Simulation summary

At the r2SCAN+U level, CuGaCrO4 (copper gallium chromium oxide) (P4122, #91) shows an n-type DOS effective mass of 4.7 m_0, a N_C (300 K) of 2.6e+20 cm⁻³, a ΔE to next CB (same spin) of 0.00 eV, a hole effective mass m_h* of 11 m_0, a hole DOS mass m_dh of 17 m_0 and an effective density of states in the valence band at 300 K of 1.8e+21 cm⁻³.
At the r2SCAN+rVV10 level, Cs6Br2ClF3 (C2/m, #12) shows an n-type DOS effective mass of 0.41 m_0, a N_C (300 K) of 6.5e+18 cm⁻³, an energy separation between the two lowest conduction bands of 0.27 eV, a hole effective mass m_h* of 5.2 m_0, a hole DOS mass m_dh of 6.6 m_0 and an effective density of states in the valence band at 300 K of 4.3e+20 cm⁻³.
According to r2SCAN+U, rhodonite (MnSiO3) (P-1) has an n-type DOS effective mass of 0.28 m_0, a N_C (300 K) of 3.7e+18 cm⁻³, a ΔE to next CB (same spin) of 1.20 eV, an energy of the opposite-spin conduction band minimum above the CBM of 0.16 eV, a hole effective mass m_h* of 22 m_0 and a hole DOS mass m_dh of 11 m_0.
At the r2SCAN+rVV10 level, C16H14N2O10 (P-1) shows an n-type DOS effective mass of 8.0 m_0, a N_C (300 K) of 5.7e+20 cm⁻³, an energy separation between the two lowest conduction bands of 0.91 eV, a hole effective mass m_h* of 44 m_0, a hole DOS mass m_dh of 18 m_0 and an effective density of states in the valence band at 300 K of 2e+21 cm⁻³.
At the r2SCAN+U level, KMnInF6 (potassium manganese indium fluoride) (P-31c, #163) shows an n-type DOS effective mass of 0.40 m_0, a N_C (300 K) of 6.4e+18 cm⁻³, a ΔE to next CB (same spin) of 0.63 eV, an energy of the opposite-spin conduction band minimum above the CBM of 0.21 eV, a hole DOS mass m_dh of 26 m_0 and an effective density of states in the valence band at 300 K of 3.4e+21 cm⁻³.
At the r2SCAN+rVV10 level, C7H17Br2MnNO4 (P21, #4) shows an n-type DOS effective mass of 12 m_0, a N_C (300 K) of 9.8e+20 cm⁻³, a ΔE to next CB (same spin) of 0.06 eV, a hole DOS mass m_dh of 20 m_0, an effective density of states in the valence band at 300 K of 2.2e+21 cm⁻³ and a ΔE to next VB (same spin) of 0.09 eV.
At the r2SCAN meta-GGA level, LaNbO4 (lanthanum niobium oxide) (Cmc21, #36) shows an n-type DOS effective mass of 3.7 m_0, a N_C (300 K) of 1.8e+20 cm⁻³, an energy separation between the two lowest conduction bands of 0.00 eV, a hole effective mass m_h* of 3.4 m_0, a hole DOS mass m_dh of 10 m_0 and an effective density of states in the valence band at 300 K of 8.2e+20 cm⁻³.
At the r2SCAN meta-GGA level, CoPa2S6 (cobalt protactinium sulfide) (P21/c, #14) shows an n-type DOS effective mass of 4.0 m_0, a N_C (300 K) of 2e+20 cm⁻³, a ΔE to next CB (same spin) of 0.00 eV, an energy of the opposite-spin conduction band minimum above the CBM of 0.20 eV, a hole effective mass m_h* of 2.2 m_0 and a hole DOS mass m_dh of 2.4 m_0.